- orthorhombic La2ZnO4 (Pnma, orthorhombic): AMSET without the carriers' screening of phonons (r2SCAN's bands fitted to HSE06's, with spin-orbit coupling) polar optical phonon (POP) fraction of intrinsic electron scattering at 900 K 99 %, best-to-worst-axis S²σ ratio at 900 K from AMSET, at the electron concentration that maximizes the best-axis S²σ 1.1, peak n-type thermoelectric power factor S²σ at 900 K along the most favorable axis, from AMSET 1.5 μW/(cm K²), electrical conductivity σ calculated with AMSET for 10¹⁹ cm⁻³ electron doping at 900 K 6 S/cm, electron mobility at n = 10¹⁹ cm⁻³ and 900 K (AMSET) 4 cm²/Vs